K2Li4LuScSb4 (#12) by HSE06 -> shortest center-to-vertex distance in the Li coordination polyhedron 2.635 Å, maximum distance from Li to its first-shell neighbors 2.709 Å